Cd₂MnO₃ [P6₃mc]; DFT-r2SCAN (remark: not the ground state); magnetic moment 4.91 μB/formula unit
Fe₄ZnGa₃ [R3̄m]; DFT-HSE06 (remark: another spin order may be lower); magnetic moment 10.99 μB/formula unit
NiRhCo₈ [P4/m]; r2SCAN+rVV10 (remark: another spin order may be lower); magnetic moment 16.64 μB/formula unit
Ta₃Nb₄C₇ [P6₃/m]; DFT-r2SCAN; magnetic moment 0.00 μB/formula unit
CdI2-type nickel ditelluride; DFT-PBE; magnetic moment 0.00 μB/formula unit
Zr₂I₃Cl [Cm]; DFT-r2SCAN; magnetic moment 0.00 μB/formula unit
Co₇Al [Fm3̄m]; DFT (LDA); magnetic moment 8.91 μB/formula unit
Ag₂PbSnTe₃ [Pnma]; r2SCAN+rVV10; magnetic moment 0.00 μB/formula unit
LaGaSi₅N₈ [Cm]; DFT-HSE06; magnetic moment 0.00 μB/formula unit
Hf₂TiSi₂ [P4/mbm]; DFT-r2SCAN; magnetic moment 0.00 μB/formula unit
Ni₂MnTe₃ [P6₃/mmc]; DFT-r2SCAN; magnetic moment 0.00 μB/formula unit
TaCo₆Ag₅ [Cmmm]; DFT-r2SCAN (remark: another spin order may be lower); magnetic moment 10.16 μB/formula unit
Fe₂Ga(AsO₄)₃ [C2]; DFT-HSE06; magnetic moment 0.00 μB/formula unit
Hf2Mn3Fe [R-3m]; DFT-r2SCAN; magnetic moment 0.00 μB/formula unit
NbCoGa2 [P4/mmm]; HISS (remark: other calculations of this phase find no net moment); magnetic moment 1.17 μB/formula unit
Mg₂MnFeO₆ [P4/mmm]; DFT (LDA) (remark: another spin order may be lower); magnetic moment 5.81 μB/formula unit
Co3O4 [Fd-3m]; LAK (remark: in its own antiferromagnetic order); magnetic moment 0.00 μB/formula unit
MnZrO₃ [R3̄]; DFT-r2SCAN; magnetic moment 0.00 μB/formula unit
DyAu₂Al₂ [P4/nmm]; DFT-PBEsol (remark: other calculations of this phase find no net moment); magnetic moment 4.69 μB/formula unit
NaCl-type gadolinium(III) nitride; WC; magnetic moment 7.00 μB/formula unit
chromous orthosilicate [Fddd]; revTPSS (remark: in its own antiferromagnetic order); magnetic moment 0.00 μB/formula unit
KCoSe₂ [C2/c]; DFT-PBEsol (remark: not the ground state); magnetic moment 0.00 μB/formula unit
YMnFeO₄ [P2₁/c]; DFT-r2SCAN; magnetic moment 0.00 μB/formula unit
CrV₃O₈ [P1̄]; r2SCAN+U; magnetic moment 5.00 μB/formula unit
scheelite scandium orthovanadate; DFT-r2SCAN; magnetic moment 0.00 μB/formula unit
MnFeAuC [P2/m]; r2SCAN+rVV10 (remark: another spin order may be lower); magnetic moment 4.71 μB/formula unit
Ba2CoO3 [Cmcm]; r2SCAN+U; magnetic moment 0.00 μB/formula unit
strontium dioxide [P3₁21]; r2SCAN+rVV10; magnetic moment 0.00 μB/formula unit
silicon monotelluride [Fm3̄m]; r2SCAN+rVV10; magnetic moment 0.00 μB/formula unit
MnFe₂ [Fmmm]; DFT-PBEsol (remark: another spin order may be lower); magnetic moment 4.88 μB/formula unit
BaIn₂O₄ [Fd3̄m]; DFT-r2SCAN; magnetic moment 0.00 μB/formula unit
CeSmN₂ [I4₁/amd]; DFT-r2SCAN (remark: 4f moments left out; the magnetic order is undecided); magnetic moment 0.00 μB/formula unit